Computed values

Q: What does r2SCAN meta-GGA give for Ca₆Rb₂Si₄O₁₅ in P2/c, No. 13?
A: The modulus of elasticity in shear is 58 GPa and the Young's modulus E is 144 GPa.